DFT results

compound & case & functional & remark & effective correlation energy U_eff at q = -1 [eV] & effective correlation energy U_eff at q = -2 [eV] \\
\hline
O-In glass (40 at.% In, balance O) & substitutional Pt impurity at the In site, avg. over sites & HSE06 hybrid DFT & this method failed its lab check; a learned potential made the glass; only 2 of 6 sites gave a value & 1.04 & -0.57 \\